Calculated properties

BiTeI in P21/m, substitutional F impurity at the Te site; hybrid DFT (HSE06); (+/-) charge transition level above the VBM 1.20 eV; (+/-) charge transition level below the CBM 0.53 eV